Simulation summary

DFT-r2SCAN predicts that the (001) surface of monoclinic Ba$_2$Yb(BO$_3$)$_2$Cl (P2$_1$/m, #11) (top layer Ba, then Cl) has a moment within spheres of topmost atoms (Yb) of 0.93 μB.